* YAsS (Pnma): r2SCAN+rVV10 ΔHf -1.84 eV per atom
* CuBO₂ (#122), vacant copper site (VCu): r2SCAN with HSE06 band edges (remark: further charges may be stable; Its formation energy is below zero at every Fermi level, so either the crystal takes up this defect in bulk, or a competing phase that would limit it isn't listed) ZPL of the conduction-band-to-defect transition (initial charge state 0) 1.80 eV, E_rel (e⁻ capture at q = 0) 0.71 eV, mean phonon energy ħω for electron capture at q = 0 88 meV, lower-bound estimate of the Huang–Rhys parameter S for electron trapping in charge state 0 8.1, classical energy barrier to non-radiative electron capture by the defect in charge state 0 0.42 eV, peak photon energy emitted if electron capture by the 0 charge state is radiative 1.09 eV
* Sn₂TlCsF₆ (#38): r2SCAN+rVV10 hole effective mass along b 0.72 mₑ, hole effective mass along [100] 1.8 mₑ, hole mass parallel to the c-axis 6.9 mₑ
* PdCu6Ga (P-6m2): r2SCAN meta-GGA spectral width of the indefinite-permittivity range 0.00 eV, interband ε2 averaged over 800–2500 nm 45
* Sr2GaNbO6 (I4/m): r2SCAN meta-GGA (remark: without LO-TO splitting) top zone-centre optical mode 835 1/cm
* Ba2Sn3Ge (Pmm2): r2SCAN meta-GGA NN Sn–Ge separation 2.75 angstrom, first-neighbor distance r(Sn–Sn) 2.87 angstrom, NN Ba–Ge separation 3.65 angstrom, NN Ba–Sn separation 3.70 angstrom
* PtSrAs (#194): r2SCAN meta-GGA frequency-pressure slope of the highest phonon mode 4.6 cm-1/GPa, Grüneisen parameter of the highest-frequency mode 1.64, minimum mode Grüneisen parameter γ_min (ω ≥ 50 cm-1) 0.7, B0 75 GPa
* Ge₀.₇₄₃Pb₀.₂₅₇Te (#160), disordered solid solution: HSE06 hybrid DFT calculated energy band gap 0.94 eV